Crystal & Space group & expt. & Method & Enthalpy of formation [eV atom⁻¹] \\
\hline
IrTeBr & F-43m & - & PBE & -0.23 \\
trigonal TiTa$_2$C$_2$ & P$\bar{3}$m1, #164 & - & r²SCAN & -0.73 \\
orthorhombic MoAg & Pmma, #51 & - & r²SCAN & 0.54 \\
monoclinic SbSeOF$_7$ & P2$_1$/m, #11 & - & r2SCAN+D4 & -2.09 \\
trigonal MoTa$_2$C$_3$ & P$\bar{3}$m1, #164 & - & PBEsol & -0.42 \\
Mg2ZnN2 & P63/mmc & - & r2SCANh & -0.66 \\
alpha-ThCl$_4$ & - & formation enthalpy -1186.8 kJ/mol (tetragonal, 298 K) & r²SCAN & -2.52 \\
LiGeBr3 & R-3 & - & PBE & -0.94 \\
orthorhombic CsAuTe & Pmma, #51 & - & HSEsol & -0.76 \\
O3-NaScO$_2$ & - & - & HSE06 & -2.97 \\
trigonal ScHfTi$_2$N$_4$ & P3m1, #156 & - & r²SCAN & -1.99 \\
tetragonal La$_2$MgO$_4$ & I4/mmm, #139 & - & r²SCAN & -3.44 \\
tetragonal Zr$_2$GeAsTe$_2$ & P$\bar{4}$m2, #115 & - & r2SCAN+rVV10 & -0.98 \\
triclinic Zn$_6$Ge$_3$Se$_5$S$_7$ & P1, #1 & - & r²SCAN & -0.68 \\
half-Heusler TiPdGe & - & - & LDA & -0.69 \\
monoclinic Ba$_2$LaBiO$_6$ & C2/m, #12 & - & r²SCAN & -2.60 \\
MnOF & Pnma & - & PBE & -1.96 \\
monoclinic CuFeVO$_5$ & C2/c, #15 & - & r2SCAN+U & -1.74 \\
monoclinic ordered Rb$_{0.5}$Li$_{1.5}$O & C2/m, #12 & - & r²SCAN & -1.70 \\
AlCsS$_4$Zn$_2$ & Ima2, #46 & - & PBE & -1.04 \\
tetragonal PbGaI$_5$ & P4/n, #85 & - & r2SCAN+rVV10 & -0.59 \\
monoclinic HgBO$_2$ & C2/c, #15 & - & r²SCAN & -1.70 \\
orthorhombic NaNi$_2$AlO$_4$ & Cmmm, #65 & - & r2SCAN+U & -2.05 \\
hexagonal Re$_3$H & P6$_3$22, #182 & - & r²SCAN & 0.02 \\